Computed values

| compound | method | Ev(film) - Ev(substrate) [eV] | Ec(film) - Ec(substrate) [eV] |
|---|---|---|---|
| P-4m2 AlInAs2(112) [zincblende (110)] on P41212 SiO2(100) | r²SCAN+rVV10 with HSE06 band edges | 3.16 | -2.99 |